NaSr₂GdO₄ (space group Cmmm, no. 65); r²SCAN; total magnetic moment per formula unit: 0.00 μB
InAsTe₃ (space group Cm, no. 8); r²SCAN+rVV10; magnetic moment per formula unit: 0.00 μB